Task: estimate the vdW-DF-cx result for Sc2N in P63mc.
Answer: volume of the conventional unit cell 94.36 Å³, number of formula units Z 2 and volume per atom 15.73 Å³